DFT results

Crystal, Symmetry, System, Functional, Remark, Result
alpha-quartz SiO2, -, complex of C on the O site and Ga on the Si site, r2SCAN meta-GGA, C_O–Ga_Si(+1) has rearranged away from the named sites; C_O–Ga_Si can rearrange into a lower defect, (+/0) CTL above the VBM 2.96 eV
Zr6In5Al intermetallic, "Immm, orthorhombic", -, r2SCAN meta-GGA, -, reflectance at 450 nm 46 %; reflectance at 550 nm 45 %; reflectance at 633 nm 48 %; reflectance at 650 nm 49 %
NbRh5Ga4 intermetallic, "P4/mmm, tetragonal", -, r2SCAN meta-GGA, -, real part of the relative permittivity at 633 nm 2.7; ε″(633 nm) 19
triclinic CaSi2O5, -, temperature: 600 K, r2SCAN meta-GGA, -, lattice contribution to the thermal conductivity parallel to a 2.9 W/(m K); phonon thermal conductivity along b 4.9 W/(m K); phonon thermal conductivity parallel to c 3.9 W/(m K)
GaK2Cl4F, "P4/mmm, tetragonal", -, r2SCAN + SOC, -, r²SCAN bandgap including SOC 3.93 eV
Ba2CaB6O12, R-3c, -, r2SCAN shifted to the HSE06 gap, -, energy at which direct absorption first reaches 1 per micrometre 7.30 eV; calculated E_onset − E_g 0.53 eV; energy at which direct absorption first reaches 10 per micrometre 8.26 eV; α_direct at λ = 589 nm 0.00 per μm; photovoltaic efficiency limit of a 0.5 μm film from direct optical transitions 0.0 %
Y2AgGe2 (yttrium silver germanide), "P4/mbm, tetragonal", -, r2SCAN meta-GGA, -, electron occupation of the 4p subshell per germanium atom 3.1; occupied Ge 4p band center relative to the Fermi level -2.69 eV
tetragonal V5Si3, -, -, r2SCAN meta-GGA, -, F_vib(50 K) 53 meV atom⁻¹; F_vib(100 K) 52 meV atom⁻¹; F_vib(200 K) 43 meV atom⁻¹; F_vib(298 K) 26 meV atom⁻¹; F_vib(600 K) -66 meV atom⁻¹; F_vib(1000 K) -246 meV atom⁻¹
Zr3TiO8 (zirconium titanium oxide), "P-43m, cubic", "(001) biaxial strain, ε = +2.4%", DFT (PBEsol), -, E(ε) − E(0) 15.22 meV atom⁻¹; mean in-plane stress σ_∥ (positive = tensile) 9.400 GPa
HfPd5Al4 intermetallic, "P4/mmm, tetragonal", -, r2SCAN meta-GGA, -, G 52.7 GPa; Young modulus 143 GPa; ν 0.36; volumetric mass density 9.11 g/cc; hydrostatic bulk modulus 167 GPa; universal anisotropy index A^U 2.1
Cd2K3SbO6, "C2/m, monoclinic", "N on the O site, crystallographic site 4i, (x, y, z) = (0.27, 0, 0.69)", r2SCAN with HSE06 band edges, -, (+/0) CTL above the VBM 1.16 eV; (+/0) CTL below the CBM 2.17 eV; (0/-) CTL above the VBM 2.10 eV; (0/-) CTL below the CBM 1.22 eV
Mg7Ga intermetallic, "P-6m2, hexagonal", -, r2SCAN meta-GGA, -, L* 95; color coordinate a* 0.00; b* 0.00; CIELAB chroma C* 0.00
ZnZrO3 (zinc zirconium oxide), "R-3c, rhombohedral", mobile electrons, HSE06 + SOC, -, thermopower at 900 K for a doping level of 1e+18 cm⁻³ -555 uV/K; thermopower at 900 K for a doping level of 1e+19 cm⁻³ -359 uV/K; thermopower at 900 K for a doping level of 1e+20 cm⁻³ -180 uV/K; thermopower at 900 K for a doping level of 1e+21 cm⁻³ -109 uV/K
Mg4CsPAs2, "P4/mmm, tetragonal", at p = 4.5 GPa, DFT-LDA, -, average volume per atom 22 Å^3/atom
Li4SrP2, R-3m, -, Boltzmann equation in the hybrid HSE06, -, "fractional contribution of the wave-like channel to κ_ph at T = 300 K (BTE, HSE06 force constants) 5.79 %; κ_ph anisotropy ratio (max/min, 300 K, HSE06-BTE) 1.47; lattice thermal conductivity along the least conductive direction at 300 K (BTE, HSE06) 2.96 W/(m K); HSE06-BTE average phonon linewidth normalized by frequency at 300 K 2.24 %; κ_l,avg (HSE06, T = 300 K) 3.88 W/(m K)"
cubic GaFeMn2, -, -, HSE06 hybrid DFT, -, calculated E_g 0.0 eV
Pb8MnFe2F24 (lead manganese iron fluoride), "P21/c, monoclinic", -, r2SCAN+U, -, electron density-of-states effective mass 24 m_0; effective density of states in the conduction band at 300 K 2.9e+21 cm^-3; energy difference from the first conduction band to the next with the same spin 0.00 eV; spin splitting between the conduction band edges 1.83 eV; effective hole mass for density of states calculations 10 m_0; VB effective density of states at 300 K 8e+20 cm^-3
FePd3Al4 intermetallic, "Im-3m, cubic", "double counting: fixed, bands: r2scan, kelvin: 600", "r2SCAN+DMFT at 600 K with a fixed double counting, paramagnetic", -, band gap of the paramagnetic state from DMFT 0.0 eV; largest screened local moment along one axis from paramagnetic DMFT 0.90 μB
TaFePt2 intermetallic, "P4/mmm, tetragonal", -, r2SCAN meta-GGA, -, d_NN(Pt–Pt) 2.74 Å; Ta–Fe nearest-neighbor distance 2.74 Å
Sr2ZnN2 (strontium zinc nitride), "I4/mmm, tetragonal", "(001) surface, Sr termination above N", r2SCAN meta-GGA, "The ionisation energy lies outside the usual range, so it may be wrong", lowest empty surface level below the bottom of the conduction band 0.70 eV; mean in-plane tensile surface stress 2.6 N/m
Ca2Si3O8, C2/m, -0.5% biaxial strain in the (001) plane, HSE06+BSE, -, optical reflectance for 589 nm light 8.616 %; refractive index n (λ = 589 nm) 1.831
CsCaN3O6, "R3, rhombohedral", -, r2SCAN meta-GGA, -, average phonon frequency of the Cs atoms 61 1/cm; average phonon frequency of the Ca atoms 204 1/cm; average phonon frequency of the N atoms 688 1/cm; average phonon frequency of the O atoms 416 1/cm
C5H15Cl2NPW, "P-1, triclinic", -, r2SCAN+rVV10, -, E_hull 82 meV atom⁻¹; cohesive energy 4.04 eV/atom; volumetric mass density 2.35 g/cc; ΔE_f with SOC -0.317 eV/atom
CGe5Si2, Pmm2, -, DFT (PBEsol), -, lowest optical-branch frequency at the BZ center (negative for an imaginary mode) 70.23 1/cm